Simulation summary

Q: What does r²SCAN give for Ba₂Zn₂As₂O in C2/m?
A: The Fröhlich coupling constant α for electrons is 1.05, the electron polaron binding energy E_p is 30 meV, the effective mass of the electron polaron is 0.39 mₑ and the average energy of the polar longitudinal-optic modes is 28 meV.

Task: estimate the r²SCAN result for Sr₄Al₆O₁₂Te sodalite.
Answer: Fröhlich coupling constant α for electrons 2.91, electron polaron binding energy E_p 114 meV, effective mass of the electron polaron 0.69 mₑ, Fröhlich α (holes) 14.2 and average energy of the polar longitudinal-optic modes 37 meV

Q: What does r²SCAN+rVV10 and r²SCAN give for Mg₂HgZnSe₄ in I4̄2m?
A: The Fröhlich coupling constant α for electrons is 0.687, the electron polaron binding energy E_p is 16 meV, the effective mass of the electron polaron is 0.17 mₑ, the Fröhlich α (holes) is 1.51, the h⁺ polaron binding energy is 36 meV and the average energy of the polar longitudinal-optic modes is 23 meV.

Task: estimate the r²SCAN result for antifluorite K₂O.
Answer: Fröhlich coupling constant α for electrons 2.44, electron polaron binding energy E_p 111 meV, effective mass of the electron polaron 0.67 mₑ, Fröhlich α (holes) 9.06 and average energy of the polar longitudinal-optic modes 44 meV

Q: What does r²SCAN give for DyVO₄ in I4₁/amd?
A: The Fröhlich coupling constant α for electrons is 2.69, the electron polaron binding energy E_p is 172 meV, the effective mass of the electron polaron is 2.0 mₑ, the Fröhlich α (holes) is 5.68 and the average energy of the polar longitudinal-optic modes is 62 meV.

Task: estimate the r²SCAN result for BiScO3 in Pnma.
Answer: Fröhlich coupling constant α for electrons 2.05, electron polaron binding energy E_p 112 meV, effective mass of the electron polaron 0.82 mₑ, Fröhlich α (holes) 3.94, h⁺ polaron binding energy 219 meV and h⁺ polaron eff. mass 4.9 mₑ

Task: estimate the r²SCAN result for NaPr₂(SO₄)₂F₃ in C2/c.
Answer: Fröhlich coupling constant α for electrons 8.81, Fröhlich α (holes) 14.6 and average energy of the polar longitudinal-optic modes 51 meV

Q: What does r²SCAN give for Ba2LaTaO6 in P21/c?
A: The Fröhlich coupling constant α for electrons is 3.00, the electron polaron binding energy E_p is 199 meV, the effective mass of the electron polaron is 1.6 mₑ, the Fröhlich α (holes) is 6.51 and the average energy of the polar longitudinal-optic modes is 63 meV.

Q: What does r²SCAN+U give for BaNiO₂ in Cmcm?
A: The Fröhlich coupling constant α for electrons is 5.13, the electron polaron binding energy E_p is 146 meV, the Fröhlich α (holes) is 6.20 and the average energy of the polar longitudinal-optic modes is 26 meV.

Q: What does r²SCAN give for olivine-type LiScGeO₄?
A: The Fröhlich coupling constant α for electrons is 2.35, the electron polaron binding energy E_p is 178 meV, the effective mass of the electron polaron is 1.0 mₑ, the Fröhlich α (holes) is 5.48 and the average energy of the polar longitudinal-optic modes is 73 meV.

Q: What does r²SCAN give for SrCaB5O9Cl·H2O in P1?
A: The Fröhlich coupling constant α for electrons is 3.82, the electron polaron binding energy E_p is 186 meV, the effective mass of the electron polaron is 1.3 mₑ, the Fröhlich α (holes) is 11.8 and the average energy of the polar longitudinal-optic modes is 46 meV.

Task: estimate the r²SCAN result for Ba2SnF8 in C2/m.
Answer: Fröhlich coupling constant α for electrons 5.42, electron polaron binding energy E_p 219 meV, Fröhlich α (holes) 16.7 and average energy of the polar longitudinal-optic modes 37 meV

Q: What does r²SCAN give for AgNO3 in R3c?
A: The Fröhlich coupling constant α for electrons is 6.00, the Fröhlich α (holes) is 11.7 and the average energy of the polar longitudinal-optic modes is 25 meV.

Task: estimate the r²SCAN result for Ca₃MgSi₂O₈ in P2₁/c.
Answer: Fröhlich coupling constant α for electrons 2.96, electron polaron binding energy E_p 178 meV, effective mass of the electron polaron 0.90 mₑ and average energy of the polar longitudinal-optic modes 58 meV

Task: estimate the r²SCAN result for HoWO₄Cl in C2/m.
Answer: Fröhlich coupling constant α for electrons 3.86, electron polaron binding energy E_p 183 meV, effective mass of the electron polaron 3.3 mₑ and average energy of the polar longitudinal-optic modes 45 meV

Task: estimate the r²SCAN result for Y3AgO6 in P-1.
Answer: Fröhlich coupling constant α for electrons 2.90, electron polaron binding energy E_p 178 meV, effective mass of the electron polaron 3.4 mₑ and average energy of the polar longitudinal-optic modes 59 meV

Q: What does r²SCAN+rVV10 and r²SCAN give for Sb₂S₃ in R3̄m?
A: The Fröhlich coupling constant α for electrons is 0.650, the electron polaron binding energy E_p is 18 meV, the effective mass of the electron polaron is 0.25 mₑ, the Fröhlich α (holes) is 0.972, the h⁺ polaron binding energy is 28 meV and the h⁺ polaron eff. mass is 0.75 mₑ.

Q: What does r²SCAN+rVV10 and r²SCAN give for 3R-ZrCl₂ in R3m?
A: The Fröhlich coupling constant α for electrons is 0.097, the electron polaron binding energy E_p is 3.4 meV, the effective mass of the electron polaron is 0.82 mₑ, the Fröhlich α (holes) is 0.118, the h⁺ polaron binding energy is 4.4 meV and the h⁺ polaron eff. mass is 0.74 mₑ.

Q: What does r²SCAN+rVV10 and r²SCAN give for ZnN₂H₄Te in P2₁?
A: The Fröhlich coupling constant α for electrons is 0.895, the electron polaron binding energy E_p is 32 meV, the effective mass of the electron polaron is 0.63 mₑ and the average energy of the polar longitudinal-optic modes is 35 meV.

Task: estimate the r²SCAN+rVV10 and r²SCAN result for SiAs₄Se₈ in F4̄3m.
Answer: Fröhlich coupling constant α for electrons 0.474, electron polaron binding energy E_p 10 meV, effective mass of the electron polaron 0.23 mₑ, Fröhlich α (holes) 0.809, h⁺ polaron binding energy 18 meV and h⁺ polaron eff. mass 0.67 mₑ

Q: What does r²SCAN give for Ag₂W₂O₇ in P1̄?
A: The Fröhlich coupling constant α for electrons is 3.08, the electron polaron binding energy E_p is 147 meV, the Fröhlich α (holes) is 3.95, the h⁺ polaron binding energy is 197 meV and the average energy of the polar longitudinal-optic modes is 47 meV.

Task: estimate the r²SCAN+rVV10 and r²SCAN result for Ca3In2As4 in Pnnm.
Answer: Fröhlich coupling constant α for electrons 0.336, electron polaron binding energy E_p 8.4 meV, effective mass of the electron polaron 0.11 mₑ, Fröhlich α (holes) 0.503, h⁺ polaron binding energy 13 meV and average energy of the polar longitudinal-optic modes 25 meV

Q: What does r²SCAN+rVV10 and r²SCAN give for K2TeI6 in P21/c?
A: The Fröhlich coupling constant α for electrons is 1.86, the electron polaron binding energy E_p is 32 meV, the effective mass of the electron polaron is 0.97 mₑ, the Fröhlich α (holes) is 2.79, the h⁺ polaron binding energy is 49 meV and the h⁺ polaron eff. mass is 2.9 mₑ.

Q: What does r²SCAN give for Rb₂HfF₆ in P3̄m1?
A: The Fröhlich coupling constant α for electrons is 6.36 and the average energy of the polar longitudinal-optic modes is 32 meV.